Calculated properties

- Sr3Ti2VO8 (P-3m1): r2SCAN+U enthalpy of formation -3.14 eV per atom